Calculated properties

With r²SCAN+U, we obtain for the strontium chromium vanadium oxide Sr₂CrVO₆ [Fm3̄m, cubic] a heat capacity at 50 K and constant volume of 28 J/(mol K), a heat capacity at 100 K and constant volume of 81 J/(mol K), a heat capacity at 200 K and constant volume of 157 J/(mol K), a heat capacity at 298 K and constant volume of 196 J/(mol K), a heat capacity at 600 K and constant volume of 233 J/(mol K) and a heat capacity at 1000 K and constant volume of 243 J/(mol K).